Q: What does r2SCAN give for Gd2Ti4O11 in No. 15?
A: The magnetic moment is 0.00 μB/formula unit.

Task: estimate the r2SCAN result for VW2B4 in No. 131.
Answer: total magnetic moment 0.00 μB/formula unit

Task: estimate the AM05 result for Li2MnSiSe4 in No. 121 (remark: another spin order may be lower).
Answer: net magnetic moment 5.00 μB/formula unit

Task: estimate the r2SCAN result for Ca6NiCd2 in Immm.
Answer: total magnetic moment per formula unit 0.11 μB

Task: estimate the r2SCAN result for MnAgIn2Te4 in No. 121 (remark: another spin order may be lower).
Answer: net magnetic moment 4.31 μB/formula unit

Q: What does r²SCANh give for RbMgF3 in R-3?
A: The total magnetic moment is 0.00 μB per formula unit.

Task: estimate the r²SCAN+rVV10 result for rock-salt BaTe.
Answer: total spin moment 0.00 μB per formula unit

Q: What does r²SCAN+U give for Li3Mg2MoO6 in No. 12?
A: The total spin moment is 0.00 μB per formula unit.